Calculated properties

formula; space group; method; result
La2CoBi4; #115; r2SCAN; incompressibility 57 GPa
Y6TeS12; R-3; r2SCAN; "shear modulus 24.1 GPa; elastic modulus (E) 64.7 GPa; Poisson's ratio ν 0.34; density 3.82 g cm⁻³; bulk modulus of elasticity 68.3 GPa; universal elastic anisotropy (A_U) 0.13"